Calculated properties

- ZrPd12In3 (P4/mmm): r2SCAN stiffness coefficient c11 202 GPa, stiffness coefficient c12 150 GPa, stiffness coefficient c13 145 GPa, stiffness coefficient c33 198 GPa, stiffness coefficient c44 79.7 GPa, stiffness coefficient c66 79.2 GPa
- CuFeCr4S8 (F-43m, cubic): r2SCAN stiffness coefficient c11 149 GPa, stiffness coefficient c12 68.1 GPa, stiffness coefficient c44 50.4 GPa